formula, symmetry, method, result
YNiRhIn, F-43m, r2SCAN, electron occupation of the 5s subshell per indium atom 1.1; In 5s-band center vs. EF (occupied states) -6.40 eV; electron occupation of the 5p subshell per indium atom 2.3; In 5p-band center vs. EF (occupied states) -2.95 eV
KNbOBr2Cl2, C2, r2SCAN+rVV10, electron occupation of the 3p subshell per potassium atom 6.0; DOS-weighted average of E − E_VBM over occupied K 3p states -11.80 eV; electron occupation of the 4d subshell per niobium atom 2.9; DOS-weighted average of E − E_VBM over occupied Nb 4d states -3.22 eV; electron occupation of the 2p subshell per oxygen atom 4.7; DOS-weighted average of E − E_VBM over occupied O 2p states -3.16 eV
CaYPuO6, P-31c, r2SCAN+U, electron occupation of the 2p subshell per oxygen atom 4.7; DOS-weighted average of E − E_VBM over occupied O 2p states -1.89 eV
alpha-polonium, -, r2SCAN+rVV10, electron occupation of the 6p subshell per polonium atom 4.0; Po 6p-band center vs. EF (occupied states) -3.10 eV